Computed values

When a barium-on-potassium substitution (Ba_{K}) in orthorhombic CuKS in Pnma, orthorhombic (under the most favorable growth conditions for the defect) is calculated with r2SCAN+rVV10 with HSE06 band edges, the formation energy with Fermi level in mid gap is 1.24 eV.
We ran r2SCAN+rVV10 with HSE06 band edges on a calcium-on-yttrium antisite (Ca_{Y}) in trigonal Br6CaLiY in P-31c, trigonal (remark: further charges may be stable) and found that its zero phonon line (electron capture at charge 0) is 3.86 eV, its relaxation energy (electron capture at charge 0) is 1.36 eV, its mean phonon energy (electron capture at charge 0) is 20 meV, its lower bound on the Huang Rhys factor (electron capture at charge 0) is 67.0, its classical barrier to nonradiative capture (electron capture at charge 0) is 1.15 eV and its emission peak if radiative (electron capture at charge 0) is 2.51 eV.
We ran DFT (r2SCAN) on orthorhombic CsI3O13V2 in Ima2, orthorhombic and found that its mean electron mass is 7.30 m_e.
When tetragonal AgInS4Zn2 in I-42m, tetragonal is calculated with a thermal average over PBEsol's bands (fitted to HSE06's), the electrons' conductivity mass on HSE06's bands is 0.197 mₑ.
We ran DFT (r2SCAN) on a neutral Zr vacancy in Zr3TiN4 in R-3m (site 3a at 0 0 0, Zr-rich) and found that its unrelaxed formation energy is 3.35 eV and its change of net moment is 0.0 μB.
We ran HSE06+BSE on cubic calcium hexafluorozirconate (biaxial ε∥ = +2.4%, (001) plane) and found that its binding energy of the lowest direct exciton is 3.710 eV, its energy of the lowest bright exciton is 6.305 eV and its refractive index at 589 nm with excitons is 1.458.
We ran Boltzmann equation in r2SCAN+rVV10, with Na's mass set to 6.9 on tetragonal InNaTe4Zn2 in I-42m, tetragonal (temperature: 300, mass of: Na, mass: 6.9) and found that its mean lattice thermal conductivity at 300 K by the Boltzmann equation in r2SCAN, with one element's mass changed is 1.71 W/(m K), its lattice thermal conductivity in its best direction at 300 K by the Boltzmann equation in r2SCAN, with one element's mass changed is 1.85 W/(m K), its lattice thermal conductivity in its worst direction at 300 K by the Boltzmann equation in r2SCAN, with one element's mass changed is 1.42 W/(m K), its ratio of the best direction's lattice thermal conductivity to the worst's at 300 K by the Boltzmann equation in r2SCAN, with one element's mass changed is 1.30, its mean lattice thermal conductivity with one isotope of each element at 300 K by the Boltzmann equation in r2SCAN, with one element's mass changed is 1.73 W/(m K) and its mean width of the phonons, as a share of their frequency, at 300 K by the Boltzmann equation in r2SCAN, with one element's mass changed is 2.60 %.
When trigonal CaNi2P2Sr in P-3m1, trigonal is calculated with DFT (r2SCAN), the elastic constant (C11) is 181 GPa, the elastic constant (C12) is 79.9 GPa, the elastic constant (C13) is 44.1 GPa, the elastic constant (C33) is 130 GPa, the elastic constant (C44) is 42.2 GPa and the elastic constant (C14) is 1.9 GPa.